{"formula": "ZnS", "sg": "P63/mmc", "xc": "PET-MAD-S 1.6 (machine-learned potential)", "volume of the unit cell [Å³]": 65.60, "number of atoms in the cell": 4, "volume per atom [Å³]": 16.40}
{"formula": "Sc5MoTcC7 (scandium molybdenum technetium carbide)", "sg": "No. 38", "xc": "DFT (r2SCAN)", "unit-cell volume (Z = 2) [Å³]": 346.4}
{"formula": "Y-Mg-Ga compound Y4MgGa3", "sg": "No. 123", "xc": "DFT (r2SCAN)", "volume of the conventional unit cell (Z = 1) [Å³]": 188.4, "volume per atom [Å³]": 23.55}
{"formula": "MgMoO4 (magnesium molybdate)", "sg": "No. 88", "xc": "PET-MAD-S 1.6 (machine-learned potential)", "unit-cell volume [Å³]": 261.8, "number of atoms in the cell": 24}
{"formula": "β-AlGaO3", "sg": "No. 12", "xc": "PET-OMAD-S (machine-learned potential)", "unit cell volume [Å³]": 201.8, "number of atoms in the cell": 20}
{"formula": "fluorite-type AuGa2", "xc": "DFT-PBEsol", "conventional cell volume [Å³]": 224.9, "number of atoms in the cell": 12}
{"formula": "Ba3Sr2V3O13 (barium strontium vanadium oxide)", "sg": "No. 147", "xc": "DFT (r2SCAN)", "unit cell volume (42 atoms) [Å³]": 692.6}
{"formula": "MgHg4Te5", "sg": "I-4m2", "xc": "DFT-PBEsol", "cell volume [Å³]": 687.6, "number of atoms in the cell": 20, "volume per atom [Å³]": 34.38}
{"formula": "Co-Ni-Pt-Pd compound Co2Ni7PtPd2", "sg": "No. 107", "xc": "EAM (force field)", "conventional cell volume (24 atoms) [Å³]": 285.2, "volume per atom [Å³]": 11.88}
{"formula": "Nb6GaGe (niobium gallium germanide)", "sg": "No. 200", "xc": "DFT-PBE", "unit-cell volume (8 atoms) [Å³]": 138.2, "volume per atom [Å³]": 17.27}
{"formula": "Ni-Al compound NiAl8", "sg": "No. 139", "xc": "DFT (r2SCAN)", "volume of the unit cell (Z = 2) [Å³]": 270.2, "volume per atom [Å³]": 15.01}
{"formula": "Pb2HfSnO6", "sg": "Imm2", "xc": "DFT (r2SCAN)", "volume of the unit cell (Z = 2) [Å³]": 300.6}